Computed values

Q: What does r2SCAN give for Ba2PdAu3Sn4 [P-4m2, #115]?
A: The hyperbolic window width is 0.00 eV and the avg. Im ε_inter for λ from 800 to 2500 nm is 28.

Q: What does N12 give for RbCaH2F [P4/mmm, #123] (uniaxial [100] strain of +1.6%, laterally clamped) (remark: without LO-TO splitting)?
A: The highest Γ-point phonon frequency is 1094 cm⁻¹.

Q: What does r2SCAN give for the 99Ru Mössbauer spectrum of FeRu5Al6 [Immm]?
A: The average Mössbauer isomer shift (IS) referenced to ruthenium metal is -0.42 mm/s.

Task: estimate the r2SCAN result for La4PtGa12 [Im-3m, #229].
Answer: partial DOS of La 5d states at E_F per eV and La atom 0.27, partial DOS of La 4f states at E_F per eV and La atom 0.076, partial DOS of Pt 5d states at E_F per eV and Pt atom 0.10, partial DOS of Ga 4s states at E_F per eV and Ga atom 0.046 and partial DOS of Ga 4p states at E_F per eV and Ga atom 0.17

Q: What does r2SCAN+rVV10 give for BiMnIn2S6 [P21/m, #11]?
A: The phonon cutoff frequency is 409 cm⁻¹ and the highest zone-center longitudinal optical phonon frequency is 398 cm⁻¹.

Task: estimate the SevenNet-l3i5 (machine-learned potential) result for RuNiCu2Al4 [Pmmm, #47].
Answer: lowest zone-center optical phonon frequency (negative if imaginary) 73.57 cm⁻¹

Task: estimate the r2SCAN result for Sr5Ca2 [C2/m, #12].
Answer: volumetric mass density 2.34 g/cm3

Q: What does r2SCAN give for Hf6InN [R-3, #148]?
A: The elastic modulus c15 is -16.7 GPa.